First-principles data

When copper(II) oxysulfate (space group C2/m) is calculated with SCAN, the unit-cell volume is 377.3 Å³, the number of atoms in the cell is 32 and the volume per atom is 11.79 Å³. When SnGe<sub>7</sub>Te<sub>8</sub> (space group R3m) is calculated with r²SCAN+rVV10, the unit-cell volume (hexagonal axes, 48 atoms) is 1339 Å³. When half-Heusler ZrNiBi is calculated with DFT (r2SCAN), the unit-cell volume (Z = 4) is 243.0 Å³. When RuNiSi (space group F-43m) is calculated with DFT (LDA), the unit-cell volume is 158.7 Å³ and the number of formula units Z is 4. When ZnZrN<sub>2</sub> (space group Pna2<sub>1</sub>) is calculated with DFT (r2SCAN), the unit-cell volume (16 atoms) is 217.1 Å³. We ran DFT (PBEsol) on CrTi3ZrN5 (space group I4mm) and found that its unit-cell volume is 195.3 Å³ and its number of atoms in the cell is 20. When Ni<sub>3</sub>Sc<sub>2</sub>O<sub>6</sub> (space group C2/m) is calculated with r²SCAN+U, the unit-cell volume is 232.8 Å³ and the number of atoms in the cell is 22. When tetragonal bismuth(III) oxybromide is calculated with MACE-MPA-0+D3(BJ) (machine-learned potential), the unit-cell volume is 123.8 Å³, the number of atoms in the cell is 6 and the volume per atom is 20.64 Å³. We ran DFT (LDA) on tin ditelluride (space group Fd-3m) and found that its unit-cell volume (48 atoms) is 1420 Å³. We ran r²SCAN+rVV10 on InAl2N3 (space group Cmc21) and found that its unit-cell volume (Z = 4) is 283.4 Å³ and its volume per atom is 11.81 Å³. When BST 50/50 (space group I4mm) is calculated with DFT (r2SCAN), the unit-cell volume is 249.2 Å³, the number of atoms in the cell is 20 and the volume per atom is 12.46 Å³. We ran vdW-DF-cx on rock-salt stannous telluride (space group Fm-3m) and found that its unit-cell volume (8 atoms) is 251.4 Å³. When Sn<sub>3</sub>GeO<sub>8</sub> (space group Cmmm) is calculated with DFT (PBEsol), the unit-cell volume is 275.0 Å³, the number of atoms in the cell is 24 and the volume per atom is 11.46 Å³. When SiGe (space group R3m) is calculated with DFT (PBEsol), the unit-cell volume (hexagonal axes) is 511.3 Å³, the number of atoms in the cell is 24 and the volume per atom is 21.31 Å³. We ran DFT (PBEsol) on RuRhSn4 (space group I422) and found that its unit-cell volume is 231.4 Å³ and its number of atoms in the cell is 12. When AlZr<sub>4</sub>N<sub>3</sub> (space group P6<sub>3</sub>/mmc) is calculated with DFT (PBEsol), the unit-cell volume is 222.6 Å³ and the number of atoms in the cell is 16. When Cd3HgTe4 (space group P-43m) is calculated with Stillinger-Weber (force field), the unit-cell volume is 271.3 Å³ and the number of formula units Z is 1. When HfPdCuSi<sub>2</sub> (space group I-4m2) is calculated with MACE-MPA-0 (machine-learned potential), the unit-cell volume is 148.2 Å³, the number of formula units Z is 2 and the volume per atom is 14.82 Å³. When BaPTe<sub>3</sub> (space group P2<sub>1</sub>/c) is calculated with MACE-MPA-0 (machine-learned potential), the unit-cell volume (20 atoms) is 724.6 Å³ and the volume per atom is 36.23 Å³. When Th2S3-type Ti2O3 (space group Pnma) is calculated with MACE-MPA-0 (machine-learned potential), the unit-cell volume (20 atoms) is 182.9 Å³ and the volume per atom is 9.143 Å³. We ran DFT (LDA) on SiTa (space group I-4m2) and found that its unit-cell volume is 64.39 Å³ and its number of atoms in the cell is 4. We ran PET-OMat-S (machine-learned potential) on tricalcium divanadate (space group C2/m) and found that its unit-cell volume is 356.2 Å³ and its number of formula units Z is 2. When Hf4GaP (space group I422) is calculated with DFT (r2SCAN), the unit-cell volume (Z = 2) is 222.5 Å³. When Fe<sub>6</sub>Ga<sub>2</sub>B (space group P-62m) is calculated with DFT (PBEsol), the unit-cell volume (9 atoms) is 99.04 Å³. When SnTeS (space group P2<sub>1</sub>/c) is calculated with r²SCAN+rVV10, the unit-cell volume is 391.9 Å³ and the number of formula units Z is 4. When In<sub>5</sub>Ge (space group Cmmm) is calculated with DFT (r2SCAN), the unit-cell volume (12 atoms) is 300.4 Å³ and the volume per atom is 25.03 Å³. When ScAsO<sub>3</sub> (space group R3m) is calculated with rSCAN, the unit-cell volume (hexagonal axes) is 216.7 Å³, the number of formula units Z is 3 and the volume per atom is 14.45 Å³. We ran DFT (PBE) on Sm<sub>2</sub>SF<sub>4</sub> (space group R-3m) and found that its unit-cell volume (hexagonal axes, 21 atoms) is 313.7 Å³. We ran DFT (PBE) on GaMo<sub>4</sub>S<sub>8</sub> (space group F-43m) and found that its unit-cell volume is 946.4 Å³ and its number of formula units Z is 4. When B2 ZrRu (space group Pm-3m) is calculated with PBE+SOC, the unit-cell volume is 34.98 Å³ and the number of formula units Z is 1. We ran DFT (PBEsol) on cubic Ti<sub>3</sub>Sb and found that its unit-cell volume (8 atoms) is 136.7 Å³. When ν-samarium orthoborate is calculated with DFT (PBE), the unit-cell volume (20 atoms) is 244.4 Å³.